S₃SeW₂ (Pmm2)
functional: GFN1-xTB (tight binding)
unit cell volume: 209.5 Å³
number of formula units Z: 2

Cd₂NaPd (Cmcm)
functional: r2SCAN
conventional cell volume: 343.0 Å³
number of atoms in the cell: 16

AgGaGeSe₄ (I-4)
functional: PBEsol
volume of the conventional unit cell (14 atoms): 342.0 Å³

AgAu₅In₂ (C2)
functional: MACE-MPA-0 (machine-learned potential)
cell volume V: 606.7 Å³
number of formula units Z: 4

Br₆MgPt (Pnn2)
functional: r2SCAN+rVV10
cell volume (16 atoms): 432.8 Å³

PRuSe (P2₁/c)
functional: PBEsol
unit-cell volume (12 atoms): 192.7 Å³

Cd₂HgMg₂Se₄Te (C2)
functional: r2SCAN
unit-cell volume: 583.9 Å³
number of atoms in the cell: 20

As₅Ga₆Sb (Cm)
functional: PET-OMat-S (machine-learned potential)
cell volume V (24 atoms): 596.0 Å³
volume per atom: 24.83 Å³

Al₂ILa₂ (P6₃/mmc)
functional: PBE
unit cell volume: 297.1 Å³
number of formula units Z: 2
volume per atom: 29.71 Å³

CdS₂Se₂Sn₃ (R-3m)
functional: r2SCAN
conventional cell volume (hexagonal axes, Z = 3): 595.9 Å³

Ag₃K₂Na₃Se₄ (Cm)
functional: PET-OMat-S+D3(BJ) (machine-learned potential)
conventional cell volume (Z = 2): 638.7 Å³

BF₆P (P2₁3)
functional: r2SCAN+rVV10
volume of the conventional unit cell (32 atoms): 494.7 Å³

HScSn (Pnma)
functional: r2SCAN
unit cell volume: 204.7 Å³
number of formula units Z: 4
volume per atom: 17.06 Å³

NbSSe (P3m1)
functional: GFN1-xTB (tight binding)
cell volume V: 199.4 Å³
number of formula units Z: 4

BH₃Ni₄ (C2/m)
functional: r2SCAN
unit cell volume: 110.6 Å³
number of atoms in the cell: 16

MoPt2-type Pt₂V
functional: PBE+D3
unit-cell volume (6 atoms): 85.32 Å³

NaMgAlO3 (C2/m)
functional: r2SCAN
cell volume V: 223.2 Å³
number of atoms in the cell: 24

PdSr₂ (I4/mmm)
functional: HSE06
unit cell volume (6 atoms): 214.2 Å³

AgFe₂La₂ (Cmmm)
functional: MACE-MPA-0 (machine-learned potential)
volume of the unit cell: 228.2 Å³
number of atoms in the cell: 10

N₂WZn (P6₃/mmc)
functional: HSE06+D3
unit cell volume (Z = 2): 75.92 Å³
volume per atom: 9.490 Å³

GeO₄Sn (I4₁/a)
functional: r2SCAN
unit cell volume: 249.4 Å³
number of formula units Z: 4
volume per atom: 10.39 Å³

PtSe₂ (platinum(IV) selenide) (Fd-3m)
functional: MS-B86bl
unit cell volume (Z = 16): 1171 Å³
volume per atom: 24.39 Å³

La4Zn3O4TeSe2S2 (I-4m2)
functional: HSEsol
conventional cell volume: 657.3 Å³
number of atoms in the cell: 32

Pr₂PtZn (P2₁/m)
functional: r2SCAN
cell volume (8 atoms): 203.2 Å³
volume per atom: 25.40 Å³

CuInLu (P-62m)
functional: PBEsol
cell volume V: 174.4 Å³
number of atoms in the cell: 9

Ge₂NiRu (Pmn2₁)
functional: PET-OMat-S (machine-learned potential)
volume of the unit cell: 115.7 Å³
number of formula units Z: 2

F₆KTc (P312)
functional: r2SCAN
volume of the unit cell (Z = 1): 148.8 Å³
volume per atom: 18.60 Å³

BaLi₂N₂Sr (P-4m2)
functional: r2SCAN
conventional cell volume: 115.6 Å³
number of formula units Z: 1
volume per atom: 19.26 Å³

PtRh₆Ru₂ (C2/m)
functional: r2SCAN
unit cell volume (Z = 2): 248.9 Å³

In₃IrNb₃Pd (P-6)
functional: SevenNet-l3i5 (machine-learned potential)
unit cell volume: 150.6 Å³
number of formula units Z: 1

Al4NAs3 (Pmm2)
functional: HSE03
cell volume (Z = 1): 152.2 Å³
volume per atom: 19.03 Å³

At₃CsRb₂ (P-3m1)
functional: PBEsol
unit cell volume (Z = 1): 326.0 Å³